Calculated properties

NaYSe2 in #164 by DFT (LDA) → unit cell volume (Z = 1) 97.12 Å³, volume per atom 24.28 Å³
MgFeCu2 in Cm by DFT-r2SCAN → volume of the unit cell 2082 Å³, number of formula units Z 38
HgCd3Se2Te2 in #156 by Stillinger-Weber (force field) → conventional cell volume 245.6 Å³, number of atoms in the cell 8
BiTiO3 in Pm-3m by DFT-PBEsol → unit cell volume 60.32 Å³, number of formula units Z 1